Calculated properties

According to vdW-DF3-opt2, Li2Sr2N [R-3m] has a magnetic moment of 0.00 μB per formula unit.